First-principles data

Task: estimate the r²SCAN+rVV10 result for ScNiSn (space group Pnma).
Answer: density 6.92 g/cm³, cohesive energy 4.87 eV/atom and states at Fermi level 0.44 per eV per atom